At the r2SCAN meta-GGA level, V<sub>2</sub>CoPt<sub>3</sub> (Cmmm, No. 65) shows a states at the Fermi level of 0.72 per eV per atom.
According to r2SCAN meta-GGA, MgPt7As2 (I4/mmm) has a states at the Fermi level of 0.39 per eV per atom.